Calculated properties

## anticotunnite Li2O(001) slab, terminated by Li over O, from the bulk band edges
r2SCAN meta-GGA results
surface electron affinity: -2.67 eV

## KLiPbCl4 (space group P2_1/m, monoclinic)
r2SCAN+rVV10 results
electron density of states mass: 2.7 m_e
effective density of conduction states at 300 K: 1.1e+20 per cm³
distance to the next conduction band: 0.02 eV
hole mass: 2.4 m_e
hole density of states mass: 3.7 m_e
effective density of valence states at 300 K: 1.8e+20 per cm³

## Ba3CrTa2O9 (space group C2/m)
r2SCAN+U results
gap slope with pressure: -77.0 meV/GPa
computed gap slope with log volume: 10.7 eV
computed least direct gap slope with log volume: 10.4 eV
log moment slope with log volume: 0.19
hydrostatic bulk modulus: 138 GPa

## Pt2SSe (space group P-4m2, tetragonal), -3% [110] uniaxial strain, lateral dimensions fixed
r2SCAN meta-GGA results
energy relative to the unstrained cell: 7.708 meV/atom
uniaxial stress, positive in tension: -4.085 GPa

## NaMnOF2 (space group Cmcm, orthorhombic)
r2SCAN+U results
remark: the magnetic order is undecided
net magnetic moment: 0.80 μB/atom

## CaYPt2 (space group P4/mmm, tetragonal)
HSE06 hybrid DFT results
lowest optical phonon at the zone centre (negative if imaginary): 70.17 cm⁻¹

## CaPdSeO6 (space group P312, trigonal)
HSE06 hybrid DFT results
computed band gap: 3.45 eV

## CePtSn (space group P-62m)
r2SCAN meta-GGA results
states at the Fermi level per eV per atom of its element (Ce 5d): 0.29
states at the Fermi level per eV per atom of its element (Ce 4f): 0.28
states at the Fermi level per eV per atom of its element (Pt 5d): 0.096
states at the Fermi level per eV per atom of its element (Sn 5s): 0.031
states at the Fermi level per eV per atom of its element (Sn 5p): 0.12

## Zn2SeS (space group P3m1)
r2SCAN meta-GGA results
mean longitudinal polar phonon: 36 meV

## Gd3AmZr4O14 (space group R-3m, rhombohedral)
r2SCAN meta-GGA results
sizes of spin moments (with spin-orbit coupling, Gd): 6.82 μB
sizes of spin moments (with spin-orbit coupling, Am): 5.24 μB
net spin moment (with spin-orbit coupling): 15.07 μB per formula unit

## Fe3C (space group P6322)
r2SCAN meta-GGA results
net magnetic moment: 1.75 μB/atom
experimental value: Fe3C (cementite, Pnma): saturation moment per atom 1.2 μB (291 K, average per Fe atom at 18 C)

## Th6Mn23-type Y6Fe23 (space group Fm-3m)
r2SCAN meta-GGA results
site moments (Y): -0.36 μB

## TiTaNbW (space group F-43m, cubic)
r2SCAN meta-GGA results
plasma frequency: 5.29 eV
rms Fermi velocity: 4.11 ×10⁵ m/s
resistivity times mean free path: 7.97 ×10⁻¹⁶ Ω m²

## LaTeF (space group P4/nmm)
r2SCAN shifted to the HSE06 gap + SOC results
computed onset above band gap: 0.51 eV
onset of direct absorption at 10 per μm: 2.64 eV
direct absorption at 589 nm: 4.0 per μm
efficiency of an ideal solar cell 0.5 μm thick by direct absorption: 20.4 %

## PtNiGe (space group P4/nmm, tetragonal)
AM05 results
density of states within about 0.4 eV of the Fermi level: 0.232 states/eV per atom

## Sc3RhCu2 (space group P-3m1, trigonal)
r2SCAN meta-GGA results
wavelength (dip in reflectance): 470 nm
reflectance (dip in reflectance): 31 %

## La3CuSiS7 (space group P6_3, hexagonal), vacancy on the copper sublattice
DD-RSH-CAM results
remark: further charges may be stable
transition level above valence band (+1/0): 0.22 eV
transition level below conduction band (+1/0): 2.84 eV
transition level above valence band (0/-1): 1.16 eV
transition level below conduction band (0/-1): 1.89 eV

## MnIrO4 (space group I4_1md, tetragonal)
r2SCAN meta-GGA results
free path beyond which half of the heat is carried at 300 K by the Boltzmann equation in r2SCAN: 161.8 nm
share of the heat-carrying phonons' scattering that is by four-phonon collisions at 300 K by the Boltzmann equation in r2SCAN: 1.9 %

## Rh3F4 (space group P-3, trigonal)
r2SCAN meta-GGA results
density: 7.49 g/cm³
energy above competing phases: 137 meV/atom
cohesive energy: 4.08 eV/atom
states at Fermi level: 0.30 per eV per atom

## Zr6WGa2 (space group P-62m, hexagonal)
r2SCAN meta-GGA results
states at the Fermi level per eV per atom of its element (Zr 4d): 0.72
states at the Fermi level per eV per atom of its element (W 5d): 0.30
states at the Fermi level per eV per atom of its element (Ga 4s): 0.013
states at the Fermi level per eV per atom of its element (Ga 4p): 0.24

## TaCoIrZn (space group F-43m, cubic)
r2SCAN meta-GGA results
plasma frequency: 3.02 eV
rms Fermi velocity: 4.00 ×10⁵ m/s
resistivity times mean free path: 23.1 ×10⁻¹⁶ Ω m²

## RbCaVBr6 (space group P312)
r2SCAN + SOC results
spin magnetisation: 0.07 T

## Zr3Ga3Al (space group C2/m), (001) surface
r2SCAN meta-GGA results
surface energy: 1.57 J/m2

## Ba2InTaO6 (space group Fm-3m, cubic), cobalt atom occupying a tantalum lattice site
HSE06 hybrid DFT results
transition level above valence band (-1/-2): 1.55 eV
transition level below conduction band (-1/-2): 4.33 eV
transition level above valence band (-2/-3): 2.96 eV
transition level below conduction band (-2/-3): 2.92 eV

## Ba2OsO5 (space group Pnma, orthorhombic)
r2SCAN meta-GGA results
nearest neighbours (Os–O): 1.85 Å
nearest neighbours (Ba–O): 2.69 Å

## FePd4Ni4 (space group C2/m, monoclinic), biaxial ε_∥ = -2%, (100) plane
DFT (PBEsol) results
volume: 12.2 Å³/atom

## La5Ge3 (space group P6_3/mcm, hexagonal)
BEEF-vdW results
net magnetic moment: 0.00 μB/atom

## Ag5ZnAl (space group Cmcm)
r2SCAN meta-GGA results
permittivity at 633 nm (ε1): -15
permittivity at 633 nm (ε2): 15

## Mg5AgIn4 (space group P4/mmm, tetragonal)
DFT (PBEsol) results
elastic constant C33: 55.74 GPa
elastic constant C44: 15.89 GPa
Poisson's ratio (Hill average): 0.393
longitudinal speed of sound in a polycrystal: 3.439 km/s
transverse speed of sound in a polycrystal: 1.446 km/s
elastic Debye temperature: 174.9 K

## K2PdSe2 (space group Immm, orthorhombic)
LMBJ results
computed band gap: 1.46 eV

## tetragonal MoSi2(001)/tetragonal MgGeP2(110) junction
r2SCAN+rVV10 results
shortest distance across: 2.23 Å
interface dipole: -0.03 eV

## In3Al3NP5 (space group P3m1, trigonal)
PET-OMat-S (machine-learned potential) results
elastic constant C44: 34.23 GPa
Poisson's ratio (Hill average): 0.280
Vickers hardness (empirical estimate): 5.918 GPa